Computed values

Crystal & Symmetry & Functional & Result \\
\hline
MgCN2 & F222 & GGA-PBEsol & volume of the unit cell 223.4 Å³; number of atoms in the cell 16; volume per atom 13.96 Å³ \\
ordered Ge$_{1.5}$Si$_{1.5}$N$_{4}$ & Imm2, #44 & GGA-PBEsol & cell volume V (28 atoms) 255.1 Å³ \\
Pt$_{5}$TeSe$_{3}$ & P3m1, #156 & vdW-DF3-opt2 & unit-cell volume (9 atoms) 181.4 Å³ \\
HgPdZrMg & F$\bar{4}$3m, #216 & MS-B86bl & volume of the conventional unit cell 302.6 Å³; number of formula units Z 4; volume per atom 18.92 Å³ \\
Cd5Se2Te3 & Immm & r²SCAN & unit cell volume 522.5 Å³; number of formula units Z 2; volume per atom 26.13 Å³ \\
PbPdTi & Fmm2, #42 & r²SCAN & unit cell volume (Z = 64) 3928 Å³; volume per atom 20.46 Å³ \\
Cs2ThTeO6 & P-3m1 & r²SCAN & volume of the conventional unit cell 239.1 Å³; number of atoms in the cell 10 \\
RuNdSi$_{3}$ & I4mm, #107 & r²SCAN & unit-cell volume (Z = 2) 175.0 Å³ \\